| Compound | Space group | Theory | Result |
|---|---|---|---|
| rhombohedral Mg$_3$Sn$_2$Se$_5$ | R$\bar{3}$m | PBEsol | unit cell volume (hexagonal axes) 688.4 Å³; number of atoms in the cell 30; volume per atom 22.95 Å³ |
| monoclinic HfTaN$_2$ | C2/m | PET-OMAD-S (machine-learned potential) | unit cell volume (Z = 6) 268.6 Å³ |